First-principles data

Task: estimate the r2SCAN result for S in dilute solid solution in Ta4C3N (space group Pm-3m, cubic) (remark: it replaces N).
Answer: heat of solution at saturation 2.28 eV and change of volume 11.5 Å³ per solute atom

Task: estimate the r2SCAN result for As in dilute solid solution in manganese germanide (Mn2Ge) (space group P6_3/mmc, hexagonal) (remark: it replaces Ge).
Answer: heat of solution at saturation 0.50 eV and change of volume 1.4 Å³ per solute atom

Task: estimate the r2SCAN result for Al in dilute solid solution in L12 Pt3Co (remark: it replaces Co).
Answer: heat of solution at saturation 0.23 eV and change of volume 1.0 Å³ per solute atom

Task: estimate the r2SCAN result for Co in dilute solid solution in titanium nickel oxide (Ti4Ni2O) (space group Fd-3m, cubic) (remark: it replaces Ni).
Answer: heat of solution at saturation 0.16 eV, change of volume -2.0 Å³ per solute atom and solute moment -0.5 μB

Q: What does r2SCAN give for a dilute C dopant on a S site (CS) in scandium sulfide (Sc3S4) (space group C2/m, monoclinic)?
A: The heat of solution at saturation is 1.02 eV and the change of volume is -5.1 Å³ per solute atom.